AgCuAl₂Te₄ (space group I4̄), electron transport by HSE06 + SOC => maximum power factor divided by relaxation time at 300 K with a Seebeck coefficient magnitude of at least 100 μV/K 1.6 ×10¹⁰ W/(m K² s), maximum power factor divided by relaxation time at 600 K with a Seebeck coefficient magnitude of at least 100 μV/K 45 ×10¹⁰ W/(m K² s)
MgGa₂Se₂S₂ (space group R3̄m), electron transport by HSE06 + SOC => maximum power factor divided by relaxation time at 300 K with a Seebeck coefficient magnitude of at least 100 μV/K 1.9 ×10¹⁰ W/(m K² s), maximum power factor divided by relaxation time at 600 K with a Seebeck coefficient magnitude of at least 100 μV/K 5.3 ×10¹⁰ W/(m K² s)
LaWBO₆ (space group P2₁), electron transport by HSE06 + SOC => peak τ-scaled power factor σS²/τ at 300 K 12 ×10¹⁰ W/(m K² s), peak τ-scaled power factor σS²/τ at 600 K 23 ×10¹⁰ W/(m K² s), peak τ-scaled power factor σS²/τ at 900 K 32 ×10¹⁰ W/(m K² s)
CsBiO2 (space group C2/c), holes by r2SCAN + SOC => peak τ-scaled power factor σS²/τ at 300 K 13 ×10¹⁰ W/(m K² s), peak τ-scaled power factor σS²/τ at 600 K 23 ×10¹⁰ W/(m K² s), peak τ-scaled power factor σS²/τ at 900 K 27 ×10¹⁰ W/(m K² s)
stannite Cu₂CdSnSe₄, hole transport by r2SCAN + SOC (remark: The undoped crystal's own electrons and holes change the coefficient by 10 μV/K or more up to 10¹⁹ per cm³ at 300 K, up to 10²⁰ at 600 K and up to 10²⁰ at 900 K, and the second set's often at heavier doping and lower temperature too. Those values, of which some even have their sign reversed, hang on the gap, and on giving electrons and holes the same relaxation time. r2SCAN can close a real gap) => maximum power factor divided by relaxation time at 300 K with a Seebeck coefficient magnitude of at least 100 μV/K 12 ×10¹⁰ W/(m K² s)
Sr₃SnSe₄ (space group P4/mmm), electron transport by HSE06 + SOC => maximum power factor divided by relaxation time at 900 K with a Seebeck coefficient magnitude of at least 100 μV/K 26 ×10¹⁰ W/(m K² s)
layered LiCoO2 (space group R-3m), electrons by HSE06 + SOC => peak τ-scaled power factor σS²/τ at 300 K 34 ×10¹⁰ W/(m K² s), peak τ-scaled power factor σS²/τ at 600 K 71 ×10¹⁰ W/(m K² s), peak τ-scaled power factor σS²/τ at 900 K 89 ×10¹⁰ W/(m K² s)
CsC₄O₃N₂H₄I (space group P1̄), electron transport by HSE06 + SOC (remark: The electrons are so heavy that they may hop rather than move in bands, which the calculation assumes) => peak τ-scaled power factor σS²/τ at 300 K 1.7 ×10¹⁰ W/(m K² s), peak τ-scaled power factor σS²/τ at 600 K 1.3 ×10¹⁰ W/(m K² s), peak τ-scaled power factor σS²/τ at 900 K 1.0 ×10¹⁰ W/(m K² s)
AsSeI (space group P2₁/c), hole transport by r2SCAN + SOC => peak τ-scaled power factor σS²/τ at 300 K 11 ×10¹⁰ W/(m K² s), peak τ-scaled power factor σS²/τ at 600 K 18 ×10¹⁰ W/(m K² s), peak τ-scaled power factor σS²/τ at 900 K 25 ×10¹⁰ W/(m K² s)
ordered Ba₀.₅Sr₀.₅S (space group R3̄m), hole transport by r2SCAN + SOC => maximum power factor divided by relaxation time at 300 K with a Seebeck coefficient magnitude of at least 100 μV/K 14 ×10¹⁰ W/(m K² s)
NASICON-type NaTi₂(PO₄)₃, hole transport by HSE06 + SOC => peak τ-scaled power factor σS²/τ at 300 K 6.8 ×10¹⁰ W/(m K² s), peak τ-scaled power factor σS²/τ at 600 K 13 ×10¹⁰ W/(m K² s), peak τ-scaled power factor σS²/τ at 900 K 15 ×10¹⁰ W/(m K² s)
BiNbO₄ (space group Cmc2₁), electron transport by HSE06 + SOC => peak τ-scaled power factor σS²/τ at 300 K 4.4 ×10¹⁰ W/(m K² s), peak τ-scaled power factor σS²/τ at 600 K 11 ×10¹⁰ W/(m K² s), peak τ-scaled power factor σS²/τ at 900 K 19 ×10¹⁰ W/(m K² s)
SnNb₂O₆ (space group R3), electron transport by r2SCAN + SOC (remark: The electrons are so heavy that they may hop rather than move in bands, which the calculation assumes) => peak τ-scaled power factor σS²/τ at 300 K 2.6 ×10¹⁰ W/(m K² s), peak τ-scaled power factor σS²/τ at 600 K 1.6 ×10¹⁰ W/(m K² s), peak τ-scaled power factor σS²/τ at 900 K 2.2 ×10¹⁰ W/(m K² s)
ordered Cd₀.₇₅Zn₀.₂₅Te (space group P4̄3m), hole transport by r2SCAN + SOC => maximum power factor divided by relaxation time at 900 K with a Seebeck coefficient magnitude of at least 100 μV/K 33 ×10¹⁰ W/(m K² s)
NaP₁₅ (space group P1̄), hole transport by r2SCAN + SOC => peak τ-scaled power factor σS²/τ at 300 K 11 ×10¹⁰ W/(m K² s), peak τ-scaled power factor σS²/τ at 600 K 14 ×10¹⁰ W/(m K² s), peak τ-scaled power factor σS²/τ at 900 K 17 ×10¹⁰ W/(m K² s)
LaYO₂(O₂) (space group Cm), hole transport by r2SCAN + SOC => peak τ-scaled power factor σS²/τ at 300 K 27 ×10¹⁰ W/(m K² s), peak τ-scaled power factor σS²/τ at 600 K 39 ×10¹⁰ W/(m K² s), peak τ-scaled power factor σS²/τ at 900 K 42 ×10¹⁰ W/(m K² s)